DFT results

Within DFT-LDA, Sr2HfAlO6 (Fm-3m) is found to have a unit cell volume of 473.7 Å³ and a number of formula units Z of 4.

Ru2Ti3 (I4/mmm) was studied in r2SCAN meta-GGA, where its unit cell volume (10 atoms) equals 148.2 Å³.